## B4P2NSb (space group P-4m2, #115)
DFT-HSE06 results
unit cell volume (Z = 1): 91.41 Å³
volume per atom: 11.43 Å³